tetragonal CdSn3O4 (No. 99) was studied in rev-vdW-DF2, where its unit-cell volume equals 144.3 Å³, its number of formula units Z equals 1 and its volume per atom equals 18.04 Å³.
tetragonal Li3SbSe4 (No. 121) was studied in PET-OMAD-S (machine-learned potential), where its conventional cell volume equals 395.6 Å³, its number of formula units Z equals 2 and its volume per atom equals 24.73 Å³.
Within r2SCAN, cubic Sc6In2O (No. 225) is found to have a cell volume (36 atoms) of 724.3 Å³ and a volume per atom of 20.12 Å³.
orthorhombic Ba2TiSnO6 (No. 25) was studied in PBE, where its unit-cell volume equals 140.8 Å³ and its number of atoms in the cell equals 10.